DFT results

Crystal & Space group & Method & Remark & Total spin moment [μB/formula unit] \\
\hline
Mn2AlSn3Si3 & I4/mmm & r2SCAN & - & 0.00 \\
Rb$_{2}$SbF$_{5}$ & No. 63 & PBE & - & 0.00 \\
SrYF$_{5}$ & No. 15 & r2SCAN+rVV10 & - & 0.00 \\
Zr2TcIr & Fm-3m & r2SCAN & - & 0.00 \\
Li$_{4}$Si$_{2}$H & No. 12 & r2SCAN & - & 0.00 \\
CaHgFe$_{4}$O$_{8}$ & No. 160 & PBE & another spin order may be lower & 7.99 \\
Ag$_{2}$Cr$_{2}$AsS$_{6}$ & No. 12 & r2SCAN & - & 0.00 \\
ScPdAl & No. 189 & r2SCAN & - & 0.00 \\
BaAl$_{2}$ & No. 74 & PBE & - & 0.00 \\
Ba$_{2}$NdAlO$_{5}$ & No. 4 & r2SCAN & 4f moments left out & 0.00 \\
Heusler Ni$_{2}$MnSi & - & revPBE & - & 3.99 \\
CsPaF$_{6}$ & No. 148 & r2SCAN & - & 0.00 \\
PrPd2Sn & Fm-3m & r2SCAN & 4f moments left out & 0.00 \\
LiAcCl4 & I41/a & r2SCAN+rVV10 & - & 0.00 \\
Y$_{3}$Fe$_{7}$Ga$_{2}$ & No. 166 & r2SCAN & - & 13.64 \\
Mn$_{3}$Rh & No. 139 & r2SCAN & - & 0.2 \\